compound; symmetry; method; result
Hf2Co2Ag; P4/mbm, no. 127; r2SCAN + SOC; "Co orbital moment for magnetization along the c axis 0.063 Bohr magnetons; Hf orbital moment for magnetization along the a axis -0.002 Bohr magnetons; Co orbital moment for magnetization along the a axis 0.064 Bohr magnetons"
Ti2VPt9; P4/mmm, no. 123; r2SCAN + SOC; V orbital moment for magnetization along the a axis 0.009 Bohr magnetons
YFe2Al2C; P4/mmm, no. 123; r2SCAN + SOC; m_orb(Fe) for M ∥ [1 −1 0] 0.048 Bohr magnetons
Mo2FeNi3; P6_3/mmc, no. 194; r2SCAN + SOC; "Mo orbital moment for magnetization along the c axis -0.017 Bohr magnetons; Ni orbital moment for magnetization along the c axis 0.038 Bohr magnetons; Mo orbital moment for magnetization along the a axis -0.009 Bohr magnetons; Ni orbital moment for magnetization along the a axis 0.038 Bohr magnetons"
C4H9FeN2O2S; C2/m, no. 12; r2SCAN + SOC; "m_L(Fe) with the spin axis along [1 0 −0.08] 0.004 Bohr magnetons; m_L(Fe) with the spin axis along [0.18 0 1] 0.008 Bohr magnetons"
Cr3RhIr4; I4/mmm, no. 139; r2SCAN + SOC; "Rh orbital moment for magnetization along the c axis 0.042 Bohr magnetons; Rh orbital moment for magnetization along the a axis 0.051 Bohr magnetons"